Formula & Space group & Case & Method & Result \\
\hline
Rb3AcBr6 & P21/c & - & r²SCAN+rVV10 & electron occupation of the 4p subshell per rubidium atom 6.0; DOS-weighted average of E − E_VBM over occupied Rb 4p states -8.78 eV; electron occupation of the 6d subshell per actinium atom 1.6; electron occupation of the 5f subshell per actinium atom 0.4; DOS-weighted average of E − E_VBM over occupied Ac 5f states -0.46 eV; electron occupation of the 4p subshell per bromine atom 5.6 \\
orthorhombic ordered CdS0.5Te0.5 & Pmn21, No. 31 & pressure: 1 GPa & hybrid DFT (HSE06) & distance from cadmium to the furthest atom in its first coordination sphere 2.817 angstrom; change in cell volume -1.996 % \\